chalcopyrite copper iron disulfide
functional: r2SCAN meta-GGA
stiffness matrix element C11: 109 GPa
stiffness matrix element C12: 70.9 GPa
stiffness matrix element C13: 71.4 GPa
stiffness matrix element C33: 105 GPa
stiffness matrix element C44: 34.8 GPa
stiffness matrix element C66: 35.0 GPa

MnAgCuAl (F-43m), +2% biaxial strain in the (001) plane
functional: DFT (PBEsol)
volume per atom: 14.1 A^3/atom

intermetallic BaPdPt2In4 (R-3m)
functional: r2SCAN meta-GGA
color coordinate L*: 79
color coordinate a*: 7
color parameter b*: 22
chroma C*: 23

CV2 (P-3m1), +3% uniaxial strain along [0001]
functional: GFN1-xTB (tight binding)
lowest zone-center optical phonon frequency (negative if imaginary): 145.6 cm^-1

K2LaP2S7 (P2_1/c)
functional: r2SCAN+rVV10
electron effective mass along the b axis: 0.65 mₑ
me* (5° from [100]): 2.1 mₑ
electron effective mass at 5° from c*: 5.3 mₑ

intermetallic Sc2IrPd (P4/mmm)
functional: r2SCAN meta-GGA
DOS(EF) (with SOC): 0.46 per eV per atom

12R-lead diiodide
functional: r2SCAN+rVV10
K/μ: 2.09
longitudinal elastic wave velocity (vl): 1.97 km/s
shear-wave speed cs: 1.06 km/s
Debye sound velocity vD: 1.19 km/s
Debye temperature TD: 101 K
κph,min: 0.19 W/m·K
experiment: PbI2 (CdI2 type, P-3m1): longitudinal speed of sound 1.975 km/s (298 K, Hill average from single-crystal constants, Brillouin scattering), transverse speed of sound 1.03 km/s (298 K, Hill average of single-crystal elastic constants, Brillouin scattering), Debye temperature 99.4 K (298 K, from elastic constants, Hill average of single-crystal elastic constants, Brillouin scattering)

Y4Se5S (P-1)
functional: r2SCAN meta-GGA
volume per atom: 28.2 A^3/atom

intermetallic RuAgCo2Al4 (I4/mmm)
functional: HSE06 hybrid DFT
remark: without LO-TO splitting
top zone-centre optical mode: 400 cm^-1

ordered In0.4Ga0.4Al0.2P (R3m)
functional: MS2
harmonic mean of the directional hole effective masses: 0.267 mₑ

Mn2FeGaO6 (P1)
functional: r2SCAN+U and HSE06
remark: signs depend on the cell's orientation
piezoelectric stress coefficient e11: 0.02 C m⁻²
piezoelectric stress coefficient e12: -0.04 C m⁻²
piezoelectric stress coefficient e13: 0.01 C m⁻²
piezoelectric stress coefficient e14: -0.04 C m⁻²
piezoelectric stress coefficient e15: -0.72 C m⁻²
piezoelectric stress coefficient e16: 0.30 C m⁻²

TaTiPd2Cu2Al2 (P-4m2)
functional: PET-MAD-S 1.6 (machine-learned potential)
elastic tensor component C44: 83.28 GPa
VRH Poisson's ratio: 0.355
polycrystalline P-wave velocity: 5.077 km/s
isotropic aggregate VS: 2.409 km/s
Debye temperature from elastic constants: 331.1 K